According to rev-vdW-DF2, Hf2PtS6 [P-3m1] has a bulk modulus B_0 of 42 GPa. According to r2SCAN, fergusonite lutetium niobate [C2/c] has a bulk modulus B_0 of 162 GPa. According to PET-OMat-S (machine-learned potential), TaNi2Al3 [P4/mmm] has a bulk modulus B_0 of 159 GPa. At the r2SCAN level, MoMnAs2 [Pmn2_1] shows a bulk modulus B_0 of 119 GPa.